Calculated properties

We ran optB88-vdW on a (101) slab of Ca1 Cl2 (about 14 Å thick, with F for the outermost Cl) and found that its ionization potential is 5.8 eV.

When Sb_Ge in tetragonal GeO₂ is calculated with HSE (remark: further charges may be stable), the (0/+1) charge transition level above the VBM is 3.74 eV and the (0/+1) charge transition level below the CBM is 0.02 eV.